DFT results

* monoclinic La3Ce2ThP6 (C2/m, No. 12): r2SCAN+rVV10 energy above the hull (EAH) 0.0 meV atom⁻¹, E_coh 5.88 eV/atom, total DOS at the Fermi energy 0.46 per eV per atom, bare Sommerfeld coefficient 12.8 mJ/(mol K²), density 5.82 g/cm³, formation energy with SOC -1.801 eV/atom